* SrPbCdO2Cl2 in Cm, neutral vacant Sr site, vs. pure elements, 28 atoms/cell: hybrid DFT (HSE06) (remark: doubtful: it includes the strain energy of another functional's geometry) defect formation energy 8.68 eV
* TlGdSe2 in R-3m, neutral vacant Tl site, Tl-rich limit: r2SCAN+rVV10 defect formation energy 1.09 eV
* HfTiNi2Ge4 in P4mm, neutral interstitial Ti, vs. pure elements, 32 atoms/cell: hybrid DFT (HSE06) (remark: doubtful: it includes the strain energy of another functional's geometry) defect formation energy 1.10 eV
* 2H-YCuO2, neutral vacant Cu site, Cu-rich limit: DFT (r2SCAN) defect formation energy 1.65 eV
* YCo2B2 in I4/mmm, neutral vacant B site, B-rich limit: DFT (r2SCAN) defect formation energy 2.65 eV
* gallium niobate in C2/m, neutral vacant O site, Wyckoff position 4i (0.14, 0, 0.02), O-rich limit: DFT (r2SCAN) defect formation energy 5.37 eV
* La3Pt2Zn2Ge4 in Immm, neutral Zn vacancy, Zn-rich: DFT (r2SCAN) defect formation energy 0.98 eV
* BaIr2In9 in P6/mmm, neutral vacant In site, Wyckoff position 6m (0.21, 0.41, 0.5), In-rich conditions: DFT (r2SCAN) defect formation energy 0.99 eV